With SCAN, we obtain for diamond cubic silicon (Fd-3m) a volume of the conventional unit cell of 160.4 Å³ and a number of atoms in the cell of 8.
With r2SCAN+rVV10, we obtain for ZnRbBr3 (Cmc21) a conventional cell volume (20 atoms) of 642.4 Å³.
With PBEsol, we obtain for Sn2LaKSe6 (P4/mmm) a volume of the unit cell of 286.7 Å³ and a number of atoms in the cell of 10.
Calculations on InScSrO4 (Cmc21) with r²SCAN yield a volume of the unit cell of 364.2 Å³ and a number of formula units Z of 4.
Calculations on LaSeBr (P4/nmm) with rVV10 yield a cell volume V (Z = 2) of 169.6 Å³.
Calculations on AuKS2O8 (P-1) with PBEsol yield a unit-cell volume (12 atoms) of 172.5 Å³.
With r²SCAN, we obtain for RhCo3Ag3Cu (P-4m2) (remark: doubtful: it relaxed to a cell whose proportions differ from the given one's by over 8%) a volume of the conventional unit cell of 112.6 Å³ and a number of formula units Z of 1.
Calculations on silver orthovanadate (P213) with r²SCAN yield a volume of the unit cell of 449.9 Å³ and a number of atoms in the cell of 32.
With PBEsol, we obtain for NbVAsP (Imm2) a conventional cell volume of 120.4 Å³, a number of atoms in the cell of 8 and a volume per atom of 15.05 Å³.
Calculations on BiHf2O3F5 (Cm) with HSE06 yield a cell volume V (Z = 2) of 259.4 Å³.
With PET-MAD-S 1.6 (machine-learned potential), we obtain for Sb2O3 (P-3m1) a unit-cell volume of 70.34 Å³ and a number of atoms in the cell of 5.
Calculations on Sr3STe2 (I4/mmm) with PBEsol yield a cell volume V (Z = 2) of 396.0 Å³ and a volume per atom of 33.00 Å³.
With r²SCAN, we obtain for Ni5PtSi6 (Pmm2) a cell volume (Z = 1) of 143.5 Å³ and a volume per atom of 11.96 Å³.
With r2SCAN+rVV10, we obtain for YCa3Te4 (R-3m) a volume of the unit cell (hexagonal axes, Z = 3) of 742.3 Å³.
With HSE06+D3, we obtain for C16H11IO (P1) a unit cell volume (Z = 1) of 325.6 Å³.
With PBEsol, we obtain for ordered HgS0.8Te0.2 (R3m) a conventional cell volume (hexagonal axes, 30 atoms) of 811.4 Å³.